Within HSE06 + spin-orbit coupling, holes in the valence band of LaGaO3 (Imma) is found to have a highest power factor over relaxation time (300 K) of 54 ×10¹⁰ W/(m K² s), a highest power factor over relaxation time (600 K) of 82 ×10¹⁰ W/(m K² s) and a highest power factor over relaxation time (900 K) of 91 ×10¹⁰ W/(m K² s).